Calculated properties

Compound	Symmetry	Method	Frequency of the lowest Γ-point optical mode (negative values denote imaginary frequencies) [1/cm]
CdCSe3	R-3c	DFT-PBEsol	-54.35